First-principles data

crystal; space group; method; result
Cd2SeSO8; Pm; MACE-MPA-0 (machine-learned potential); unit cell volume (Z = 1) 163.0 Å³
ZnHg2SeTe2; C2; HSE06; "volume of the unit cell 364.2 Å³; number of formula units Z 2; volume per atom 30.35 Å³"
Y2GaAlN4; Cm; PET-OMat-S+D3(BJ) (machine-learned potential); unit cell volume (16 atoms) 231.6 Å³
MgAu2(SO4)4; Fdd2; r²SCAN; "volume of the unit cell 2521 Å³; number of formula units Z 8"
SrAcGaS4; P21/m; r2SCAN+rVV10; unit cell volume (14 atoms) 352.1 Å³
Ga4BSb5; R3m; WC; "unit cell volume (hexagonal axes) 808.3 Å³; number of atoms in the cell 30"
Ba2MgPt3Sb4; P-4m2; r2SCAN+rVV10; "conventional cell volume 247.5 Å³; number of atoms in the cell 10; volume per atom 24.75 Å³"
Ba2Ni3; P-3m1; r²SCAN; "volume of the conventional unit cell 139.1 Å³; number of atoms in the cell 5; volume per atom 27.83 Å³"
TiHf5Zr3; P-62m; r²SCAN; "volume of the unit cell 195.8 Å³; number of formula units Z 1; volume per atom 21.76 Å³"
Sr2Pd4In3Sb; P-4m2; r²SCAN; "conventional cell volume (Z = 1) 235.3 Å³; volume per atom 23.53 Å³"
BaAuSi3; I4mm; MACE-MPA-0 (machine-learned potential); "volume of the conventional unit cell 210.7 Å³; number of formula units Z 2"
SrIn2Se4; I422; MACE-MPA-0 (machine-learned potential); unit-cell volume (Z = 2) 425.3 Å³